{"compound": "orthorhombic ScPrO3 (010)", "system": "against: GaN", "method": "band alignment (HSE06, as a correction to r2SCAN)", "remark": "4f levels left out", "E_CBM − E_CBM(GaN) at the HSE06 level [eV]": 3.95, "HSE06 VBO for holes coming from GaN [eV]": -1.04, "barrier height min(Φ_e, Φ_h) from GaN at the HSE06 level [eV]": -1.04}